Crystal, Space group, Case, Method, Remark, Result
La₂NiGa₁₀, I4/mmm, "biaxial ε∥ = +2%, (100) plane", DFT (PBEsol), -, "density of states within about 0.4 eV of the Fermi level 0.284 states/eV per atom; mean in-plane stress, positive in tension 2.260 GPa"
Au7Cu2In2, C2/m, -, DFT (PBEsol), -, density of states within about 0.4 eV of the Fermi level 0.276 states/eV per atom
BaSi₂, P6/mmm, "Mg(Si), 1 in every 24 substituted", r2SCAN-L, "doubtful: the cells may differ in a second way, such as a distortion that only some of them made, so their differences needn't come from the stated change", density of states within about 0.4 eV of the Fermi level 0.477 states/eV per atom
ZrSnS2Te2, P3m1, "Bi substituting for Sn (next to 6 S), 1 in 8", r2SCAN+D3(BJ), -, density of states within about 0.4 eV of the Fermi level 0.290 states/eV per atom
InGa₂N₂As, Imm2, "V(Ga)× (next to 2 N), 30 atoms per supercell", HISS, -, density of states within about 0.4 eV of the Fermi level 0.073 states/eV per atom
WPd7, I4/mmm, "Cu substituting for Pd (next to 8 Pd and 4 W), 7.14% Cu", r2SCAN+SOC, -, density of states within about 0.4 eV of the Fermi level 0.766 states/eV per atom
LaSc₃Al₈, Cm, "Mg(Sc) (next to 12 Al, 3 La and 1 Sc), 1 in every 9 substituted", rev-vdW-DF2, -, density of states within about 0.4 eV of the Fermi level 0.567 states/eV per atom
TaW3S2Se6, P-6m2, -, r2SCAN meta-GGA, -, density of states within about 0.4 eV of the Fermi level 0.166 states/eV per atom
Magnéli phase V₉O₁₇, -, "biaxial ε∥ = +1.5%, (001) plane", LAK, "doubtful: the cells may differ in a second way, such as a distortion that only some of them made, so their differences needn't come from the stated change", density of states within about 0.4 eV of the Fermi level 0.363 states/eV per atom; largest spin moment on one atom 1.472 μB
Zr₄NiZn₃, P4/mmm, "Cd(Zn) (site 2 of 2), 1 in every 12 substituted", r2SCAN+SOC, -, density of states within about 0.4 eV of the Fermi level 0.761 states/eV per atom
BaCaMn2O5, P4/mmm, -, WC, not the ground state, density of states within about 0.4 eV of the Fermi level 0.252 states/eV per atom; spin polarisation near the Fermi level 42.69 %; largest spin moment on one atom 3.332 μB
La₂Ni₂GeSi, P-6m2, "V(Ge)×, 24 atoms per supercell", r2SCAN+rVV10, -, density of states within about 0.4 eV of the Fermi level 0.857 states/eV per atom
Ti₃TaAl₄, C2/m, -, r2SCAN meta-GGA, -, density of states within about 0.4 eV of the Fermi level 0.685 states/eV per atom
Sr₂AuCu₃As₄, P-4m2, -, r2SCAN meta-GGA, -, density of states within about 0.4 eV of the Fermi level 0.335 states/eV per atom
Ti₄FeCo₃, I4/mmm, ordered I4/mmm structure with 42% unlike-atom pairs, BEEF-vdW, -, density of states within about 0.4 eV of the Fermi level 0.902 states/eV per atom; spin polarisation near the Fermi level 29.11 %; largest spin moment on one atom 0.856 μB
CaHf₃N₄, P6₃/mmc, "Cd(Ca), 1 in every 6 substituted", HSE06 hybrid DFT, "doubtful: the cells may differ in a second way, such as a distortion that only some of them made, so their differences needn't come from the stated change", density of states within about 0.4 eV of the Fermi level 0.187 states/eV per atom
Sc₇Hf₂, P-31m, -, DFT (PBEsol), -, density of states within about 0.4 eV of the Fermi level 1.535 states/eV per atom; shear modulus (Hill average) 29.28 GPa; Young's modulus (Hill average) 76.11 GPa; elastic constant C11 112.8 GPa; elastic constant C12 43.80 GPa; elastic constant C13 35.75 GPa
LuPtAl, Pnma, "neutral Lu vacancy, 24-atom cell", r2SCAN+SOC, -, density of states within about 0.4 eV of the Fermi level 0.423 states/eV per atom
SnPb2GeSe8, P2/m, -, rVV10, -, density of states within about 0.4 eV of the Fermi level 0.439 states/eV per atom; highest zone-centre vibration of the computed cell 207.0 cm⁻¹
W₂Mo₂P₅As₃, Cm, at 3 GPa, r2SCAN meta-GGA, -, density of states within about 0.4 eV of the Fermi level 0.188 states/eV per atom
In₃SbSe₂, I4/mmm, -, HISS, doubtful, density of states within about 0.4 eV of the Fermi level 0.230 states/eV per atom
Bi₂Sn₃P₆, R3m, -, r2SCAN meta-GGA, -, density of states within about 0.4 eV of the Fermi level 0.255 states/eV per atom
Hf₄GeSi, I422, "V(Ge)×, 24 atoms per supercell", vdW-DF-cx, -, density of states within about 0.4 eV of the Fermi level 0.559 states/eV per atom
MgYRh, Pnma, "Ag(Mg), 1 in every 8 substituted", r2SCAN+SOC, -, density of states within about 0.4 eV of the Fermi level 0.467 states/eV per atom